Sn₉Al₄Ba₇ [Fmm2], 119Sn Mössbauer parameters by r2SCAN -> site-averaged isomer shift δIS (CaSnO₃ or SnO₂ reference) 2.03 mm/s
Sn₆SbTe₃Se₂ [C2/m], 119Sn Mössbauer parameters by r2SCAN+rVV10 -> site-averaged isomer shift δIS (CaSnO₃ or SnO₂ reference) 3.32 mm/s